Calculated properties

| Compound | Symmetry | Method | r²SCAN energy gap without spin-orbit interaction [eV] |
|---|---|---|---|
| trigonal RbLiZrF6 | #163 | DFT (r2SCAN) | 7.85 |
| tetragonal RaSr3Ti4O12 | #123 | DFT (r2SCAN) | 2.21 |